DFT results

* NaBa3O (sodium barium oxide) (P63/mmc): r2SCAN meta-GGA energy of formation -1.05 eV/atom
* Hf-Zn-Ga compound Hf2ZnGa3 (R-3m): r2SCAN meta-GGA energy of formation -0.44 eV/atom